Calculated properties

Compound, Symmetry, Method, Computed spin-orbit-corrected G0W0 minimum direct gap [eV], "Computed ΔE_g (direct minus fundamental, SOC-corrected G0W0) [eV]"
Se4SiZn2, I-4, G0W0@r²SCAN (with r²SCAN's spin-orbit coupling added), 3.15, 0.00
cesium bismuth vanadium oxide CsBi2VO6, Pca21, G0W0@r²SCAN (with r²SCAN's spin-orbit coupling added), 4.06, 0.00
beta-dirubidium carbonate, -, G0W0@r²SCAN (with r²SCAN's spin-orbit coupling added), 6.67, 0.00
rubidium scandium oxide RbScO2, P63/mmc, G0W0@r²SCAN (with r²SCAN's spin-orbit coupling added), 6.45, 0.48
1T-stannic sulfide, -, G0W0@r²SCAN (with r²SCAN's spin-orbit coupling added), 3.07, 0.62
Si2BP, I-42d, G0W0@r²SCAN, 1.07, 0.00
magnesium zinc sulfide MgZnS2, Pna21, G0W0@r²SCAN (with r²SCAN's spin-orbit coupling added), 4.67, 0.00
lithium aluminum diselenide, P-4m2, G0W0@r²SCAN (with r²SCAN's spin-orbit coupling added), 4.15, 0.00
tetragonal hafnium(IV) oxide, -, G0W0@r²SCAN (with r²SCAN's spin-orbit coupling added), 6.88, 0.08